Simulation summary

* TlSO2Br (Pmmn, #59): r2SCAN+rVV10 field gradient Vzz (Tl) 7.75 ×10²¹ V/m², field gradient's asymmetry (Tl) 0.94, field gradient Vzz (S) -16.9 ×10²¹ V/m², field gradient's asymmetry (S) 0.52, quadrupole coupling size (S) 28.3 MHz, highest NQR line (S) 14.8 MHz
* Na2MnI2Cl2 (C2/m, #12): r2SCAN+U+rVV10 field gradient Vzz (Na) 0.179 ×10²¹ V/m², field gradient's asymmetry (Na) 0.90, quadrupole coupling size (Na) 0.450 MHz, highest NQR line (Na) 0.253 MHz, field gradient Vzz (Mn) -5.43 ×10²¹ V/m², field gradient's asymmetry (Mn) 0.00